First-principles data

Compound & Symmetry & Theory & Remark & Result \\
\hline
VTcBr6 & R-3 & r2SCAN+U+rVV10 & - & volume of the conventional unit cell (hexagonal axes, 24 atoms) 613.4 Å³ \\
KH4F5 & I41/a & r2SCAN+rVV10 & - & volume of the conventional unit cell (Z = 4) 476.0 Å³; volume per atom 11.90 Å³ \\
MgTiN2 & R-3m & r2SCAN+D3(BJ) & - & volume of the conventional unit cell (hexagonal axes, Z = 3) 115.6 Å³; volume per atom 9.634 Å³ \\
Rb2PdI5 & C2/m & r2SCAN+rVV10 & - & volume of the conventional unit cell (Z = 4) 1318 Å³ \\
IrGe & Pnma & PET-OMat-S (machine-learned potential) & - & volume of the conventional unit cell (Z = 4) 128.1 Å³ \\
SnSi9 & R3m & PET-MAD-S 1.6 (machine-learned potential) & - & volume of the conventional unit cell (hexagonal axes, 30 atoms) 643.6 Å³ \\
Bi6Cu3S10I & Pnma & optB88-vdW & - & volume of the conventional unit cell (Z = 4) 1950 Å³; volume per atom 24.37 Å³ \\
TaMo3 & Fm-3m & PBEsol & - & volume of the conventional unit cell (Z = 4) 253.1 Å³ \\
YPt4In & F-43m & LDA & - & volume of the conventional unit cell (24 atoms) 421.8 Å³; volume per atom 17.57 Å³ \\
BaLaMgTaO6 & F-43m & r2SCAN & - & volume of the conventional unit cell (Z = 4) 521.6 Å³ \\
SnBi & I-4m2 & r2SCAN+rVV10 & - & volume of the conventional unit cell (4 atoms) 121.4 Å³ \\
LiZrPdAl & P4/nmm & PBEsol & - & volume of the conventional unit cell 127.8 Å³; number of formula units Z 2; volume per atom 15.98 Å³ \\
SnSe2 & P-3m1 & PBE & - & volume of the conventional unit cell (3 atoms) 90.96 Å³ \\
U3V2O11(SeO4)3 & C2 & r2SCAN+D4 & - & volume of the conventional unit cell (124 atoms) 1916 Å³ \\
GeBr4 & P-43m & r2SCAN+rVV10 & - & volume of the conventional unit cell (5 atoms) 173.0 Å³ \\
Cd2Zn3S3Te2 & R3m & Stillinger-Weber (force field) & - & volume of the conventional unit cell (hexagonal axes) 749.5 Å³; number of atoms in the cell 30 \\
In2SnSTe2 & P3m1 & r2SCAN-L & doubtful: it relaxed to a cell whose proportions differ from the given one's by over 8% & volume of the conventional unit cell 176.7 Å³; number of atoms in the cell 6 \\
rock-salt NaCl & Fm-3m & PBEsol & - & volume of the conventional unit cell 176.0 Å³; number of formula units Z 4 \\
Pt5PdCo4Ni2 & Imm2 & PBEsol & - & volume of the conventional unit cell (24 atoms) 308.8 Å³; volume per atom 12.87 Å³ \\
Li2CrO3 & C2/c & r2SCAN+U & - & volume of the conventional unit cell (24 atoms) 195.6 Å³ \\
LiAgO2 & I4122 & r2SCAN+rVV10 & - & volume of the conventional unit cell 182.7 Å³; number of atoms in the cell 16 \\
Cs6TaNbS8 & P-43m & r2SCAN & - & volume of the conventional unit cell 603.5 Å³; number of formula units Z 1 \\
Sr2CuO3 & Immm & r2SCAN & - & volume of the conventional unit cell 174.6 Å³; number of formula units Z 2; volume per atom 14.55 Å³ \\
Cu2In & C2/c & r2SCAN+rVV10 & - & volume of the conventional unit cell 174.8 Å³; number of formula units Z 4 \\